First-principles data

## Bi$_2$RuAlO$_6$ [R$\bar{3}$, No. 148]
DFT-PBEsol results
unit-cell volume (hexagonal axes, Z = 3): 344.1 Å³

## Hf2Zr2N3 [R3m]
DFT (LDA) results
unit cell volume (hexagonal axes, Z = 3): 272.5 Å³

## TlGaS$_2$ (thallium thiogallate) [P$\bar{6}$m2, No. 187]
PBE+D3(BJ) results
volume of the conventional unit cell (Z = 2): 196.3 Å³
volume per atom: 24.54 Å³

## CaMgSe$_2$ [P4/mmm, No. 123]
PET-MAD-S 1.6 (machine-learned potential) results
conventional cell volume: 94.27 Å³
number of atoms in the cell: 4
volume per atom: 23.57 Å³

## Ta$_3$WB$_3$C [Cmcm, No. 63]
DFT-PBE results
unit cell volume: 355.5 Å³
number of formula units Z: 4

## Ga4TeSeS2 [Fmm2]
DFT-r2SCAN results
cell volume: 788.3 Å³
number of formula units Z: 4
volume per atom: 24.63 Å³

## Al$_2$TiO$_5$ (dialuminium titanium pentaoxide) [C2/m, No. 12]
DFT-r2SCAN results
unit cell volume: 355.5 Å³
number of formula units Z: 4

## Cs$_3$CoBr$_5$ [I4/mcm, No. 140]
DFT (LDA) results
unit-cell volume: 1258 Å³
number of atoms in the cell: 36

## MgZnSn2O6 [R3]
PW91+U results
unit cell volume (hexagonal axes): 346.9 Å³
number of formula units Z: 3
volume per atom: 11.56 Å³

## Ru$_2$GaBi [P2$_1$, No. 4]
PET-OMAD-S (machine-learned potential) results
volume of the unit cell: 130.8 Å³
number of formula units Z: 2

## V$_2$Ni$_4$Al$_3$Ga$_3$ [I4/mmm, No. 139]
r2SCAN+rVV10 results
cell volume: 297.7 Å³
number of formula units Z: 2

## CsEr$_3$Se$_5$ [Pnma, No. 62]
r2SCAN+rVV10 results
conventional cell volume (36 atoms): 1082 Å³

## InGaMgO$_4$ [R3m, No. 160]
SevenNet-l3i5 (machine-learned potential) results
cell volume V (hexagonal axes): 253.5 Å³
number of formula units Z: 3
volume per atom: 12.07 Å³

## Co$_3$Ag$_2$Cu$_2$ [C2/m, No. 12]
EAM (force field) results
unit cell volume (14 atoms): 187.1 Å³
volume per atom: 13.36 Å³

## TaNb$_3$Mo$_2$C$_3$ [P3m1, No. 156]
r2SCAN+rVV10+SOC results
cell volume V (9 atoms): 120.6 Å³

## NiGe (nickel monogermanide) [P2$_1$3, No. 198]
DFT-PBEsol results
cell volume: 101.0 Å³
number of atoms in the cell: 8